DFT results

According to r²SCAN, La3Cu2Al4 intermetallic (#12) has a bulk modulus B of 60 GPa.

According to r²SCAN, ordered Ta3W1.5Mo0.5 (#11) has an orbital-resolved DOS at E_F for Ta 5d (eV⁻¹ per Ta atom) of 0.75, an orbital-resolved DOS at E_F for W 5d (eV⁻¹ per W atom) of 0.76 and an orbital-resolved DOS at E_F for Mo 4d (eV⁻¹ per Mo atom) of 0.70.

At the r2SCAN with HSE06 band edges level, Fe on Mg's site in MgZn2N2 (P-3m1) (remark: further charges may be stable) shows a ZPL position for hole capture by a center of charge 0 of 1.19 eV, a relaxation energy for hole capture in charge state 0 of 0.49 eV, an avg. phonon energy (h⁺ capture at q = 0) of 44 meV, an emission peak energy for radiative hole capture in charge state 0 of 0.70 eV and an emission FWHM at 300 K for hole capture in charge state 0 of 0.42 eV.

At the r2SCAN + spin-orbit coupling level, BiTeS (#12) (remark: The undoped crystal's own electrons and holes change the coefficient by 10 μV/K or more up to 10²⁰ per cm³ at 300 K, up to 10²⁰ at 600 K and up to 10²¹ at 900 K, and the second set's often at heavier doping and lower temperature too. Those values, of which some even have their sign reversed, hang on the overlap, and on giving electrons and holes the same relaxation time. r2SCAN can close a real gap. HSE06 gives these bands no gap) shows an undoped Seebeck coefficient along the third-best conducting direction at 300 K of 1 uV/K, an undoped Seebeck coefficient along the third-best conducting direction at 600 K of 19 uV/K and an undoped Seebeck coefficient along the third-best conducting direction at 900 K of 44 uV/K.

At the r²SCAN level, ordered Mg0.75Cd0.25O (#65) shows a phonon contribution to the Helmholtz free energy (T = 50 K) of 63 meV per atom, a phonon contribution to the Helmholtz free energy (T = 100 K) of 62 meV per atom, a phonon contribution to the Helmholtz free energy (T = 200 K) of 55 meV per atom, a phonon contribution to the Helmholtz free energy (T = 298 K) of 40 meV per atom, a phonon contribution to the Helmholtz free energy (T = 600 K) of -42 meV per atom and a phonon contribution to the Helmholtz free energy (T = 1000 K) of -207 meV per atom.

According to r2SCAN+rVV10, Sn(100) deposited on thortveitite-structured Y2Si2O7(111) (remark: this method failed a lab check: a work of adhesion's change between two substrates) has a work of separation (WoS) of 0.50 J m⁻², a work of adhesion (capped at twice the metal surface energy) of 0.50 J m⁻² and a θ_c of 100 degrees.

At the LDA level, CsOs2O6 (Fd-3m) shows a ΔE_f of -1.57 eV atom⁻¹.

At the LDA level, YZnSn2 intermetallic (#129) (+3.6% uniaxial deformation along [100]) shows a density of electronic states g(E) within roughly 0.2 eV on either side of the Fermi level of 0.422 states/eV per atom.